## CeBr3Cl (C2/m, no. 12)
r²SCAN+rVV10 results
effective mass of electrons in the layer plane: 44 m_e
DOS effective mass m_d* of the conduction band: 41 m_e
N_C (300 K): 6.5e+21 per cm³
ΔE to next CB: 0.00 eV
hole effective mass: 2.6 m_e
in-plane hole effective mass: 2.2 m_e

## TlAuCl2F2 (C2/c)
r²SCAN+rVV10 results
effective mass of electrons in the layer plane: 2.2 m_e
DOS effective mass m_d* of the conduction band: 5.7 m_e
N_C (300 K): 3.4e+20 per cm³
ΔE to next CB: 0.19 eV
hole effective mass: 1.5 m_e
in-plane hole effective mass: 2.1 m_e

## LaGd3O4Br4 (Amm2, no. 38)
r²SCAN+rVV10 results
effective mass of electrons in the layer plane: 5.8 m_e
DOS effective mass m_d* of the conduction band: 4.5 m_e
N_C (300 K): 2.4e+20 per cm³
energy separation to the next conduction band of the same spin: 0.02 eV
hole effective mass: 2.4 m_e
in-plane hole effective mass: 2.6 m_e

## AgTeSe (P1, no. 1)
r²SCAN+rVV10 results
effective mass of electrons in the layer plane: 0.22 m_e
DOS effective mass m_d* of the conduction band: 0.32 m_e
N_C (300 K): 4.6e+18 per cm³
ΔE to next CB: 0.32 eV
hole effective mass: 0.61 m_e
in-plane hole effective mass: 1.5 m_e

## B2S3 (P21/c)
r²SCAN+rVV10 results
effective mass of electrons in the layer plane: 0.89 m_e
DOS effective mass m_d* of the conduction band: 1.2 m_e
N_C (300 K): 3.3e+19 per cm³
ΔE to next CB: 0.00 eV
hole effective mass: 1.7 m_e
in-plane hole effective mass: 1.7 m_e

## CaSnSiS4 (P2_1/m, no. 11)
r²SCAN+rVV10 results
effective mass of electrons in the layer plane: 0.83 m_e
DOS effective mass m_d* of the conduction band: 1.4 m_e
N_C (300 K): 4.1e+19 per cm³
ΔE to next CB: 0.28 eV
hole effective mass: 0.71 m_e
in-plane hole effective mass: 0.72 m_e

## CdMn5Br12 (C2/m, no. 12)
r²SCAN+U+rVV10 results
effective mass of electrons in the layer plane: 1.2 m_e
DOS effective mass m_d* of the conduction band: 2.5 m_e
N_C (300 K): 9.8e+19 per cm³
energy separation to the next conduction band of the same spin: 0.17 eV
energy separation to the opposite-spin conduction band minimum: 0.06 eV
hole effective mass: 2.5 m_e

## ordered Zr0.5Ti0.5S2 (P2/m, no. 10)
r²SCAN+rVV10 results
effective mass of electrons in the layer plane: 0.58 m_e
DOS effective mass m_d* of the conduction band: 0.97 m_e
N_C (300 K): 2.4e+19 per cm³
ΔE to next CB: 0.15 eV
hole effective mass: 0.67 m_e
in-plane hole effective mass: 2.5 m_e

## ZrSnS3 (P2_1/m, no. 11)
r²SCAN+rVV10 results
effective mass of electrons in the layer plane: 0.78 m_e
DOS effective mass m_d* of the conduction band: 1.3 m_e
N_C (300 K): 3.5e+19 per cm³
ΔE to next CB: 0.32 eV
hole effective mass: 0.44 m_e
in-plane hole effective mass: 0.35 m_e

## nickel phosphorus trisulfide (NiPS3) (C2/m, no. 12)
r²SCAN+rVV10 results
effective mass of electrons in the layer plane: 3.1 m_e
DOS effective mass m_d* of the conduction band: 4.7 m_e
N_C (300 K): 2.6e+20 per cm³
energy separation to the next conduction band of the same spin: 0.01 eV
hole effective mass: 1.9 m_e
in-plane hole effective mass: 1.8 m_e